Calculated properties

According to MACE-MPA-0 (machine-learned potential), VTiGe in I4/mmm (ε_[100] = +0.5%, uniaxial) has a frequency of the lowest Γ-point optical mode (negative values denote imaginary frequencies) of 127.2 cm-1.
At the r2SCAN+D3(BJ) level, CH3N3O2S in P-1 shows a frequency of the lowest Γ-point optical mode (negative values denote imaginary frequencies) of 51.16 cm-1.